DFT results

We ran r2SCAN meta-GGA on Hf2TaRh3Zn6 (No. 35) and found that its cell volume is 368.9 Å³ and its number of formula units Z is 2. When spinel CdCr2Se4 is calculated with DFT-LDA, the cell volume (Z = 8) is 1175 Å³. We ran DFT (PBE) on HfMoO5 (No. 107) and found that its cell volume (14 atoms) is 271.1 Å³. When C11b WSi2 is calculated with r²SCAN+rVV10, the cell volume is 80.10 Å³, the number of atoms in the cell is 6 and the volume per atom is 13.35 Å³. We ran HSE06 hybrid DFT on RbGeO6I (No. 149) and found that its cell volume is 141.5 Å³, its number of formula units Z is 1 and its volume per atom is 15.72 Å³. We ran DFT (PBE) on LuUAl4 (No. 216) and found that its cell volume (Z = 4) is 473.5 Å³ and its volume per atom is 19.73 Å³. When HfWC (No. 157) is calculated with r2SCAN meta-GGA, the cell volume is 125.5 Å³ and the number of atoms in the cell is 9. When MgZn5Se6 (No. 156) is calculated with r2SCAN meta-GGA, the cell volume is 279.9 Å³, the number of formula units Z is 1 and the volume per atom is 23.32 Å³. We ran LAK on Sc2InAlO6 (No. 146) and found that its cell volume (hexagonal axes) is 338.9 Å³, its number of formula units Z is 3 and its volume per atom is 11.30 Å³. When SrCa2Cu (P4mm) is calculated with DFT (PBEsol), the cell volume (Z = 1) is 130.1 Å³. When Ag2KInF6 (No. 225) is calculated with DFT (PBEsol), the cell volume is 702.7 Å³, the number of formula units Z is 4 and the volume per atom is 17.57 Å³. When CrFeTe2 (No. 164) is calculated with SevenNet-l3i5 (machine-learned potential), the cell volume (4 atoms) is 81.93 Å³. We ran r²SCAN+rVV10 on Cu3SF (No. 155) and found that its cell volume (hexagonal axes) is 213.5 Å³, its number of formula units Z is 3 and its volume per atom is 14.23 Å³. When pyrochlore Ca2Nb2O7 is calculated with MACE-MPA-0+D3(BJ) (machine-learned potential), the cell volume (Z = 8) is 1169 Å³ and the volume per atom is 13.29 Å³. When LaZn3Al (No. 107) is calculated with WC, the cell volume (Z = 2) is 192.6 Å³. When ScHf2GeSi2 (Cmcm) is calculated with r2SCAN meta-GGA, the cell volume (24 atoms) is 420.2 Å³. We ran DFT (PBEsol) on ordered Ta0.5Nb0.5B2 (No. 191) and found that its cell volume is 54.39 Å³ and its number of atoms in the cell is 6. We ran PET-OMAD-S (machine-learned potential) on TiRuIrSn (No. 119) and found that its cell volume is 122.5 Å³, its number of atoms in the cell is 8 and its volume per atom is 15.31 Å³. When Ti5MoSn2 (No. 139) is calculated with r2SCAN meta-GGA, the cell volume (Z = 2) is 281.6 Å³ and the volume per atom is 17.60 Å³. When GeF2 (No. 19) is calculated with r2SCAN meta-GGA, the cell volume is 195.7 Å³ and the number of atoms in the cell is 12. We ran DFT (PBEsol) on Zn3SSe2 (Cc) and found that its cell volume is 509.9 Å³ and its number of formula units Z is 4. When Hf3C2N (No. 12) is calculated with PET-MAD-S 1.6 (machine-learned potential), the cell volume is 293.3 Å³ and the number of atoms in the cell is 24. We ran r2SCAN meta-GGA on Sr2MgTeO6 (No. 12) and found that its cell volume is 248.8 Å³ and its number of formula units Z is 2. We ran DFT (PBEsol) on LaCuSi (No. 194) and found that its cell volume is 124.3 Å³, its number of atoms in the cell is 6 and its volume per atom is 20.72 Å³. When Na2Li2CaBi2 (R-3m) is calculated with PET-OMat-S (machine-learned potential), the cell volume (hexagonal axes) is 569.5 Å³ and the number of atoms in the cell is 21. When Nb2AsP (No. 7) is calculated with r²SCAN+D3(BJ), the cell volume is 132.1 Å³, the number of formula units Z is 2 and the volume per atom is 16.51 Å³. When Hf4Zr3N8 (No. 12) is calculated with r2SCAN meta-GGA, the cell volume is 371.7 Å³ and the number of formula units Z is 2. When Hf2SnSiO8 (No. 119) is calculated with SevenNet-l3i5 (machine-learned potential), the cell volume is 292.6 Å³ and the number of formula units Z is 2. We ran rVV10 on PbCdTe2 (P4/mmm) and found that its cell volume is 131.8 Å³ and its number of atoms in the cell is 4. We ran MS0 on ordered PbSi0.5Ge1.5 (No. 156) and found that its cell volume (6 atoms) is 167.5 Å³. We ran r²SCAN+rVV10 on Zn4SnO5 (No. 45) and found that its cell volume (80 atoms) is 1074 Å³ and its volume per atom is 13.43 Å³. We ran PET-OMat-S+D3(BJ) (machine-learned potential) on GaScN2 (P3m1) and found that its cell volume is 51.70 Å³ and its number of formula units Z is 1.